Computed values

crystal, space group, method, imaginary part of the film's refractive index at 633 nm, thin-film refractive index (n) at λ = 633 nm
orthorhombic MgGe2B12, Pnma, "r2SCAN+rVV10 with the gap of HSE06, with independent particles", 0.00, 2.93